Simulation summary

1. HfMoSn in I4mm: r²SCAN Bader volume averaged over Hf sites 15.1 Å3, Bader volume averaged over Mo sites 20.8 Å3, Bader volume averaged over Sn sites 21.8 Å3
2. CuNiS₂ in Cmc2₁: r²SCAN electric field gradient Vzz at Cu 9.05 ×10²¹ V/m², copper electric field gradient (EFG) asymmetry parameter 0.14, abs(CQ) for Cu 48.1 MHz, position of the highest-frequency peak in the copper NQR spectrum 24.2 MHz, electric field gradient Vzz at Ni -1.61 ×10²¹ V/m², nickel electric field gradient (EFG) asymmetry parameter 0.56
3. C₁₀H₁₄Cl₂N₂O₂Pd in P-1: r2SCAN+rVV10 minimum hydrogen–carbon bond distance d_min 1.08 Å, minimum nitrogen–carbon bond distance d_min 1.32 Å, minimum carbon–oxygen bond distance d_min 1.35 Å, minimum nitrogen–palladium bond distance d_min 1.99 Å, minimum palladium–chlorine bond distance d_min 2.31 Å
4. InSbS₄ in P2/m, at 600 K: r2SCAN+rVV10 percentage ratio of third-order to harmonic forces under classical thermal sampling 23, 4ph percentage of the scattering rate of heat-carrying modes 9, percentage contribution of tunneling to thermal conductivity 5